First-principles data

At the r²SCAN+rVV10 level, Pu2BrCl8 (P-1) shows a unit cell volume (11 atoms) of 316.7 Å³ and a volume per atom of 28.79 Å³. According to LDA, rock-salt ZrN (Fm-3m) has a unit cell volume (Z = 4) of 92.67 Å³. At the r²SCAN level, SrMg2Pd2 (I4/mmm) shows a unit cell volume (10 atoms) of 231.6 Å³. According to r²SCAN, Cs2CdZn3F12 (R-3m) has a unit cell volume (hexagonal axes) of 866.7 Å³ and a number of formula units Z of 3. At the r²SCAN level, CsAlF4 (P4/mmm) shows a unit cell volume (6 atoms) of 89.76 Å³. At the HSE level, Hf5ZrC2P2 (Amm2) shows a unit cell volume of 319.2 Å³ and a number of formula units Z of 2. According to r²SCAN+rVV10, CuGaSiTe4 (Pc) has a unit cell volume (Z = 2) of 399.1 Å³ and a volume per atom of 28.51 Å³. According to PET-MAD-S 1.6 (machine-learned potential), BiNb2Ge2Sb (P4mm) has a unit cell volume of 118.7 Å³, a number of formula units Z of 1 and a volume per atom of 19.78 Å³. At the GGA-PBEsol level, Ti2Mn4Al3 (P-3m1) shows a unit cell volume of 114.5 Å³ and a number of formula units Z of 1. According to SevenNet-l3i5 (machine-learned potential), AlMo5 (Cmmm) has a unit cell volume of 188.2 Å³ and a number of formula units Z of 2. At the LDA level, CdSnZn2Te4 (C2/m) shows a unit cell volume of 402.1 Å³ and a number of atoms in the cell of 16. According to HSE06+D3, Sn2WO5 (P21/c) has a unit cell volume (64 atoms) of 1038 Å³.